First-principles data

Sn4GeSi3 [R3m]; MS2; theoretical VBM–CBM gap: 0.00 eV
Ti2VSi2 [P4/mbm]; HSE; V/N: 14.2 Å³ per atom
SrMn2C2 [I4/mmm]; r²SCAN; unscreened intraband plasma energy: 3.42 eV; lowest principal unscreened plasma frequency: 1.12 eV; lowest-energy plasmon: 8.18 eV; solar absorptivity of the opaque material: 58 %; luminous transmittance of a 10 nm thick film: 44 %; spectral width of the hyperbolic regime: 0.17 eV
MgAl2O4 [R3m]; HSE (remark: doubtful: it includes the strain energy of another functional's geometry); formation energy per atom: -3.10 eV per atom [experiment: MgAl2O4 (Fd-3m): formation enthalpy = -2306.2 kJ/mol (298 K)]
Al0.625In0.375Sb–MgTe0.875Se0.125 heterointerface on a (110) Al0.625In0.375Sb substrate; HSE06 with spin–orbit coupling (remark: this method failed a lab check: barrier for electrons); barrier height for electrons going from the first layer to the second layer: 0.260 eV
LaTc2Si2B [P4/mmm]; r²SCAN; ε′(633 nm): 0.30; imaginary part of the dielectric function at 633 nm: 19
Na2ThAs2 [P-3m1]; PBEsol+D4+SOC; lowest zone-centre optic mode frequency (negative when imaginary): 111.5 1/cm
gamma-Na2Ti3Cl8; r2SCAN+rVV10; formation energy per atom: -1.93 eV per atom
BaPtGeO6 [P312]; r²SCAN; average Ba Bader charge: 1.71 e; average Pt Bader charge: 1.96 e; average Ge Bader charge: 2.50 e; average O Bader charge: -1.03 e
VP2O7 [P-1]; r2SCAN+U; effective hole mass along a direction tilted 3° from the normal to the a–b plane: 4.7 m₀; hole mass m_h at 6° off the b-axis: 7.7 m₀; m_h at 9° to [100]: 44 m₀
hafnium disulfide [R-3m]; r2SCAN+rVV10 and r2SCAN; most intense Raman peak: 334 1/cm; percentage share of the strongest Raman line in the spectrum's area: 66; absolute Raman efficiency of the dominant peak: 1600 ×10⁻⁹ per cm per sr; summed Raman efficiency ΣS_i (all peaks): 2500 ×10⁻⁹ per cm per sr; average high-frequency dielectric constant ε_∞: 7.24 [experiment: HfS2 (CdI2 type, P-3m1): electronic permittivity = 6.2 (in the basal plane, 298 K, infrared reflectance)]
KBa3NbO6 [R-3c], at 300 K; r²SCAN; size of cubic forces relative to harmonic forces in per cent for classical thermal motion: 17; percentage contribution of four-phonon processes to the scattering of heat-carrying phonons: 7; Wigner coherence term as a percentage of total κ_L: 12